Within r²SCAN, Ti2PdIn [P4/mmm, #123] is found to have a heat of formation of -0.42 eV per atom.

BaSrCu2Se2F2 [P4mm, #99] was studied in r²SCAN, where its heat of formation equals -2.25 eV per atom.

Experimentally, Cu3(PO4)2 (P-1) has a formation enthalpy of -2231.4 kJ/mol, or -1.779 eV/atom (298 K). Within r²SCAN, Cu3(PO4)2 [P-1, #2] is found to have a heat of formation of -1.67 eV per atom.

Within r2SCAN+rVV10, a random mixed crystal of Hf0.114Zr0.886S2 [P-3m1, #164] is found to have a heat of formation of -1.80 eV per atom.

half-Heusler YPtSb was studied in r²SCAN, where its heat of formation equals -0.77 eV per atom.

MoAs2 [Cmc2_1, #36] was studied in PET-OMAD-S (machine-learned potential), where its heat of formation equals -0.27 eV per atom.

RuRh3Au4 [C222, #21] was studied in GGA-PBEsol, where its heat of formation equals 0.25 eV per atom.

NaLi5Ba3Fe3Al3As8P [Pmmn, #59] was studied in GGA-PBEsol, where its heat of formation equals -0.69 eV per atom.

Within r²SCAN, KCuZnS2 [Cmme] is found to have a heat of formation of -0.90 eV per atom.

Within r²SCAN, YFe5As [P4/nmm] is found to have a heat of formation of -0.33 eV per atom.

KCaFe4P4 [P4/mmm, #123] was studied in GGA-PBEsol, where its heat of formation equals -0.77 eV per atom.

LaPtPdIn [R3m, #160] was studied in GGA-PBEsol, where its heat of formation equals -0.82 eV per atom.